First-principles data

We ran r2SCAN+D3(BJ)+SOC on Ca2Al3 (Fdd2) and found that its E_f is -0.27 eV atom⁻¹.
We ran HSE06 on Hf3Rh (Fm-3m) and found that its E_f is -0.14 eV atom⁻¹.
We ran r2SCAN on Ba4Ag3Te (Pm) and found that its E_f is -0.63 eV atom⁻¹.
When NbOBr2I (C2/m) is calculated with PBEsol (remark: doubtful: it includes the strain energy of another functional's geometry), the E_f is -1.46 eV atom⁻¹.